Calculated properties

According to r2SCAN+rVV10, B3 AlSb(111)B/rhombohedral Sb2Te3(0001) has a W_sep of 0.42 J/m2 and a shortest nearest-neighbor distance across the interface of 2.68 Å. At the HSE level, Cu2Br3F [C2/m, monoclinic] shows a calculated smallest valence-to-conduction band separation at the same k-point of 1.77 eV. At the HSE level, neutral Al on the Ta site in TaRu5Al4 [P4/mmm, tetragonal] (supercell of 40 atoms) shows a near-Fermi-level density of states (DOS, window half-width ≈ 0.4 eV) of 0.458 states/eV per atom. At the r²SCAN level, HfGe on top of GaP(110) shows a γ_int of -0.15 J/m2. At the r²SCAN level, ordered Sr0.5Ca0.5Cu2 [Immm, orthorhombic] shows an elastic stiffness constant C11 of 97.8 GPa, an elastic stiffness constant C12 of 53.1 GPa, an elastic stiffness constant C13 of 37.3 GPa, an elastic stiffness constant C22 of 100 GPa, an elastic stiffness constant C23 of 37.7 GPa and an elastic stiffness constant C33 of 62.4 GPa. At the HSE06+D3(BJ) level, Nb3TeI7 [P3m1, trigonal] (under uniaxial strain of -1.6% in the [11-20] direction) shows a calculated energy band gap of 1.2 eV. At the r2SCAN+rVV10 level, AgTe [C2/m, monoclinic] shows a Fermi-level density of states g(E_F) in the presence of SOC of 0.32 per eV per atom. According to HSE, Na2InUCl8 [P2/m, monoclinic] has a calculated smallest valence-to-conduction band separation at the same k-point of 1.48 eV. According to r²SCAN, GdYB8 [Cmmm, orthorhombic] has a DOS at the Fermi level of 0.099 per eV per atom. According to MACE-MPA-0 (machine-learned potential), InB3Sb2As2 [Amm2, orthorhombic] (biaxially strained by -4.5% in the (001) plane) has a lowest zone-center optical phonon frequency (negative if imaginary) of 40.66 cm-1. According to PBE0, Bi4O3(BO3)2 [P21/c, monoclinic] has a formation enthalpy of -1.6 eV atom⁻¹. At the r²SCAN level, LaTi4Sb12 [Im-3, cubic] shows a volume of 28 A^3/atom. According to r²SCAN, melt-quenched amorphous Co39Fe21Zr17B23 (at.%) (remark: a learned potential made the glass) has a harmonic lattice specific heat C_V at 500 K of 0.445 J/g·K and a harmonic lattice specific heat C_V at 600 K of 0.453 J/g·K. At the r²SCAN level, BaAu2GaAl [P4/nmm, tetragonal] shows a DOS at the Fermi level of 0.57 per eV per atom. At the r2SCAN+rVV10 level, Rb2AcUSe4 [P2/m] shows a U–Se nearest-neighbor distance of 2.99 Å, an Ac–Se nearest-neighbor distance of 3.10 Å and a Rb–Se nearest-neighbor distance of 3.42 Å. At the r²SCAN level, PrMg2Ni8Pd [R-3m, rhombohedral] (remark: 4f moments left out) shows a maximum local magnetic moment of 0.48 Bohr magnetons, a magnetization of 0.23 T, an absolute spin polarisation at the Fermi level of 55 % and a FM stabilisation energy against the most favourable competing order of 5 meV per magnetic atom. According to r²SCAN, Co7Se8 [P3121, trigonal] (remark: metallic, and in good metals electrons carry most of the heat) has a ratio of bulk to shear moduli (K/G) of 2.19, a v_l of 4.45 km s⁻¹, a v_t of 2.37 km s⁻¹, a v_m of 2.65 km s⁻¹, a characteristic Debye temperature Θ of 313 K and a minimal lattice thermal conductivity (k_min) of 0.81 W/m-K. At the MS0 level, A15 V3Ir shows a near-Fermi-level density of states (DOS, window half-width ≈ 0.2 eV) of 0.438 states/eV per atom. At the r²SCAN level, Sc6AgIn5 [P2/m, monoclinic] shows a Sc–Ag nearest-neighbor distance of 3.01 Å and a Sc–In nearest-neighbor distance of 3.02 Å. According to r²SCAN, Ti3VAl2C2 [P3m1, trigonal] has an interband imaginary permittivity ε″ at 0.5 eV of 49, an interband imaginary permittivity ε″ at 0.75 eV of 32, an interband imaginary permittivity ε″ at 1 eV of 28, an interband imaginary permittivity ε″ at 1.25 eV of 25, an interband imaginary permittivity ε″ at 1.5 eV of 20 and an interband imaginary permittivity ε″ at 2 eV of 15. According to r²SCAN, NaCrTiS4 [Cm, monoclinic] has a separation of the two highest valence bands in the VBM spin channel of 0.08 eV. At the GGA-PBEsol level, SrMnSnSb [Cmcm, orthorhombic] shows a volume of 26 A^3/atom. At the r2SCAN shifted to the HSE06 gap level, Mg2ZnBN3 [P63/mmc, hexagonal] shows a calculated onset energy in excess of the band gap E_g of 0.03 eV, a threshold energy for direct absorption of 10 per micrometer of 5.32 eV, a direct optical absorption coefficient α at λ = 589 nm of 0.78 per μm and an ideal solar cell efficiency η (thickness L = 0.5 μm, direct absorption) of 19.7 %. According to r2SCAN+rVV10, Tl2UTe3 [C2/m] has a Tl 6s projected DOS at the Fermi level (states/eV per Tl atom) of 0.003, a Tl 6p projected DOS at the Fermi level (states/eV per Tl atom) of 0.007, a U 6d projected DOS at the Fermi level (states/eV per U atom) of 0.066, a U 5f projected DOS at the Fermi level (states/eV per U atom) of 0.78, a Te 5s projected DOS at the Fermi level (states/eV per Te atom) of 0.003 and a Te 5p projected DOS at the Fermi level (states/eV per Te atom) of 0.043. At the HSE level, Cs4RbKBi2 [P-62m, hexagonal] shows an energy relative to the ordered P-6m2 structure of -1.082 meV/atom. At the r²SCAN level, TiIrAuZn [P4mm] shows a size of the Zn NMR quadrupolar coupling C_Q of 1.41 MHz and a highest-frequency Zn NQR line of 0.422 MHz. According to r²SCAN, the (110) surface of Co8Zn [I4/mmm] (ending in 3 Co over 3 Co and, on the other side, ending in Co2Zn over 3 Co) has a surface energy γ̄ (mean of top and bottom surfaces) of 2.15 J/m2 and an average tensile surface stress (τ_11 + τ_22)/2 of 2.2 N/m. According to r2SCAN+rVV10, Tl2Ge2S5 [C2/c, monoclinic] has an average net Bader charge per Tl atom of 0.65 e, an average net Bader charge per Ge atom of 1.41 e and an average net Bader charge per S atom of -0.83 e. Measurements on Co (phase not stated) find an ordered moment of 1.71 μB (for Co, net of 3d and 4s parts, neutron diffraction). According to GGA-PBEsol, Co [R-3m] has a near-Fermi-level density of states (DOS, window half-width ≈ 0.2 eV) of 0.943 states/eV per atom, an avg. Fermi velocity v_F of 3.298 10⁵ m/s, a DOS spin polarization near E_F of -67.10 % and a max. atomic spin moment m_s of 1.594 Bohr magnetons. At the r2SCAN+U level, Sc2VMoO6 [R3] shows an elastic stiffness constant C15 of -12.9 GPa. At the HSE level, the Si-H pair (Si_{Y}–H_{i}) in bixbyite Y2O3 shows a total magnetization for charge state q = +2 of 0 Bohr magnetons and a total magnetization for charge state q = 0 of 0 Bohr magnetons. At the r²SCAN level, Mg2RhAg [P4/mmm, tetragonal] shows a λ_dip (reflectance) of 470 nm and a minimum reflectance of the dip of 45 %.